Task: estimate the DFT-r2SCAN result for O13 Te6 Zn1 [R$\bar{3}$].
Answer: effective mass of electrons in the (001) plane 3.6 m_0 and m$_e$* along c 6.2 m_0

Task: estimate the DFT-r2SCAN result for K2HgPu3O12 [C2/m].
Answer: volume 16.8 Å3/atom